Simulation summary

crystal, symmetry, method, result, expt.
PaCo5P2, Immm, r2SCAN meta-GGA, energy above hull 72 meV/atom; cohesive energy 5.15 eV/atom; states at Fermi level 0.48 per eV per atom; unenhanced Sommerfeld coefficient 8.96 mJ/(mol K²); density 9.93 g/cm³; formation energy with spin-orbit coupling -0.566 eV/atom, -
Zr4GaGe7, No. 119, r2SCAN meta-GGA, energy above hull 0.0 meV/atom; cohesive energy 5.03 eV/atom; states at Fermi level 0.23 per eV per atom; unenhanced Sommerfeld coefficient 6.6 mJ/(mol K²); density 7.20 g/cm³, -
Gd2Cr2C3, No. 12, r2SCAN meta-GGA, energy above hull 10 meV/atom; cohesive energy 5.69 eV/atom; states at Fermi level 0.54 per eV per atom; unenhanced Sommerfeld coefficient 8.89 mJ/(mol K²); density 7.82 g/cm³, -
PaRuRh2H, P4/mmm, r2SCAN meta-GGA, energy above hull 12 meV/atom; cohesive energy 5.81 eV/atom; states at Fermi level 0.55 per eV per atom; unenhanced Sommerfeld coefficient 6.50 mJ/(mol K²); density 13.34 g/cm³; formation energy with spin-orbit coupling -0.653 eV/atom, -
LaMoRuP2, I-4m2, r2SCAN meta-GGA, energy above hull 123 meV/atom; cohesive energy 5.49 eV/atom; states at Fermi level 0.65 per eV per atom; unenhanced Sommerfeld coefficient 7.65 mJ/(mol K²); density 7.27 g/cm³, -
Fe2RhIr, No. 123, r2SCAN meta-GGA, energy above hull 6 meV/atom; cohesive energy 5.68 eV/atom; states at Fermi level 0.25 per eV per atom; unenhanced Sommerfeld coefficient 2.40 mJ/(mol K²); density 12.7 g/cm³; formation energy with spin-orbit coupling -0.205 eV/atom, -
NaTl2, No. 139, r2SCAN meta-GGA, energy above hull 0.0 meV/atom; cohesive energy 1.88 eV/atom; states at Fermi level 0.34 per eV per atom; unenhanced Sommerfeld coefficient 2.40 mJ/(mol K²); density 8.55 g/cm³; formation energy with spin-orbit coupling -0.168 eV/atom, -
Ba5RhSb2, Pbam, r2SCAN+rVV10, energy above hull 0.0 meV/atom; cohesive energy 3.76 eV/atom; states at Fermi level 0.20 per eV per atom; unenhanced Sommerfeld coefficient 3.68 mJ/(mol K²); density 5.58 g/cm³; formation energy with spin-orbit coupling -0.944 eV/atom, -
Hf3C2N, No. 164, r2SCAN meta-GGA, energy above hull 7 meV/atom; cohesive energy 7.94 eV/atom; states at Fermi level 0.15 per eV per atom; unenhanced Sommerfeld coefficient 2.10 mJ/(mol K²); density 12.99 g/cm³; formation energy with spin-orbit coupling -1.418 eV/atom, -
Y3Pt3Si2, No. 62, r2SCAN meta-GGA, energy above hull 29 meV/atom; cohesive energy 6.12 eV/atom; states at Fermi level 0.43 per eV per atom; unenhanced Sommerfeld coefficient 8.08 mJ/(mol K²); density 9.53 g/cm³; formation energy with spin-orbit coupling -1.268 eV/atom, -
Sn2SbTe, No. 160, r2SCAN+rVV10, energy above hull 84 meV/atom; cohesive energy 3.12 eV/atom; states at Fermi level 0.51 per eV per atom; unenhanced Sommerfeld coefficient 4.80 mJ/(mol K²); density 6.52 g/cm³; formation energy with spin-orbit coupling -0.063 eV/atom, -
La6BiP2Se3, No. 12, r2SCAN+rVV10, energy above hull 37 meV/atom; cohesive energy 5.58 eV/atom; states at Fermi level 0.39 per eV per atom; unenhanced Sommerfeld coefficient 10.9 mJ/(mol K²); density 6.33 g/cm³; formation energy with spin-orbit coupling -1.982 eV/atom, -
Sc3Au2Sn, Cmmm, r2SCAN meta-GGA, energy above hull 80 meV/atom; cohesive energy 4.45 eV/atom; states at Fermi level 0.64 per eV per atom; unenhanced Sommerfeld coefficient 9.00 mJ/(mol K²); density 8.77 g/cm³; formation energy with spin-orbit coupling -0.769 eV/atom, -
ThAl3, No. 194, r2SCAN meta-GGA, energy above hull 0.0 meV/atom; cohesive energy 4.61 eV/atom; states at Fermi level 0.55 per eV per atom; unenhanced Sommerfeld coefficient 5.20 mJ/(mol K²); density 6.12 g/cm³; formation energy with spin-orbit coupling -0.432 eV/atom, "density = 6.141 g/cm³ (X-ray density), formation enthalpy = -26.7 kcal/mol (298 K)"
Y2AgGa3, No. 8, r2SCAN meta-GGA, energy above hull 30 meV/atom; cohesive energy 3.91 eV/atom; states at Fermi level 0.44 per eV per atom; unenhanced Sommerfeld coefficient 6.18 mJ/(mol K²); density 6.66 g/cm³, -
InGa2SnS6, C2/c, r2SCAN meta-GGA, energy above hull 86 meV/atom; cohesive energy 3.55 eV/atom; states at Fermi level 0.22 per eV per atom; unenhanced Sommerfeld coefficient 5.1 mJ/(mol K²); density 4.20 g/cm³; formation energy with spin-orbit coupling -0.643 eV/atom, -
Sr3Pd4Ge2, No. 12, r2SCAN meta-GGA, energy above hull 41 meV/atom; cohesive energy 3.99 eV/atom; states at Fermi level 0.49 per eV per atom; unenhanced Sommerfeld coefficient 10.44 mJ/(mol K²); density 6.50 g/cm³, -
Ca3Au5Ga6, Pmmn, r2SCAN meta-GGA, energy above hull 6 meV/atom; cohesive energy 3.50 eV/atom; states at Fermi level 0.35 per eV per atom; unenhanced Sommerfeld coefficient 11.6 mJ/(mol K²); density 9.27 g/cm³; formation energy with spin-orbit coupling -0.629 eV/atom, -
TmRuGa3, Pm-3m, r2SCAN meta-GGA, energy above hull 0.0 meV/atom; states at Fermi level 0.30 per eV per atom; unenhanced Sommerfeld coefficient 3.55 mJ/(mol K²); density 9.41 g/cm³, -
NbW2Si6, No. 21, r2SCAN meta-GGA, energy above hull 45 meV/atom; cohesive energy 5.94 eV/atom; states at Fermi level 0.22 per eV per atom; unenhanced Sommerfeld coefficient 4.59 mJ/(mol K²); density 8.47 g/cm³; formation energy with spin-orbit coupling -0.324 eV/atom, -
Y6Ir5Ag, No. 71, r2SCAN meta-GGA, energy above hull 7 meV/atom; cohesive energy 6.06 eV/atom; states at Fermi level 0.42 per eV per atom; unenhanced Sommerfeld coefficient 11.8 mJ/(mol K²); density 10.86 g/cm³; formation energy with spin-orbit coupling -0.771 eV/atom, -
Sr2Pd4SnGe3, No. 115, r2SCAN meta-GGA, energy above hull 22 meV/atom; cohesive energy 4.20 eV/atom; states at Fermi level 0.45 per eV per atom; unenhanced Sommerfeld coefficient 10.7 mJ/(mol K²); density 7.57 g/cm³; formation energy with spin-orbit coupling -0.710 eV/atom, -
Y2Sc, No. 12, r2SCAN meta-GGA, energy above hull 31 meV/atom; cohesive energy 4.06 eV/atom; states at Fermi level 0.81 per eV per atom; unenhanced Sommerfeld coefficient 5.76 mJ/(mol K²); density 4.04 g/cm³, -
Zr3Fe3NiGe2, P-62m, r2SCAN meta-GGA, energy above hull 88 meV/atom; cohesive energy 5.31 eV/atom; states at Fermi level 0.52 per eV per atom; unenhanced Sommerfeld coefficient 11.07 mJ/(mol K²); density 7.43 g/cm³, -
Pt3Zn, No. 65, r2SCAN meta-GGA, energy above hull 0.0 meV/atom; cohesive energy 4.99 eV/atom; states at Fermi level 0.71 per eV per atom; unenhanced Sommerfeld coefficient 6.68 mJ/(mol K²); density 18.25 g/cm³; formation energy with spin-orbit coupling -0.344 eV/atom, -
Ag2MnBr6, No. 58, r2SCAN+U+rVV10, energy above hull 38 meV/atom; states at Fermi level 0.61 per eV per atom; unenhanced Sommerfeld coefficient 12.87 mJ/(mol K²); density 5.21 g/cm³, -
MgNi12Ga3, P4/mmm, r2SCAN meta-GGA, energy above hull 23 meV/atom; cohesive energy 4.35 eV/atom; states at Fermi level 0.51 per eV per atom; unenhanced Sommerfeld coefficient 19.2 mJ/(mol K²); density 8.66 g/cm³, -
ScRhGe, Pnma, r2SCAN meta-GGA, energy above hull 0.0 meV/atom; cohesive energy 5.50 eV/atom; states at Fermi level 0.34 per eV per atom; unenhanced Sommerfeld coefficient 2.40 mJ/(mol K²); density 7.34 g/cm³, -
NbVSe4, P2/m, r2SCAN+rVV10, energy above hull 34 meV/atom; cohesive energy 4.66 eV/atom; states at Fermi level 0.25 per eV per atom; unenhanced Sommerfeld coefficient 3.60 mJ/(mol K²); density 5.77 g/cm³, -
Mg5ZrZn6, No. 65, r2SCAN meta-GGA, energy above hull 66 meV/atom; cohesive energy 2.05 eV/atom; states at Fermi level 0.33 per eV per atom; unenhanced Sommerfeld coefficient 9.2 mJ/(mol K²); density 4.79 g/cm³, -
CaYPd, I4mm, r2SCAN meta-GGA, energy above hull 100 meV/atom; cohesive energy 3.95 eV/atom; states at Fermi level 0.73 per eV per atom; unenhanced Sommerfeld coefficient 5.19 mJ/(mol K²); density 4.77 g/cm³, -
SrPd4Ga2, P42/mnm, r2SCAN meta-GGA, energy above hull 53 meV/atom; cohesive energy 4.10 eV/atom; states at Fermi level 0.43 per eV per atom; unenhanced Sommerfeld coefficient 7.07 mJ/(mol K²); density 8.71 g/cm³, -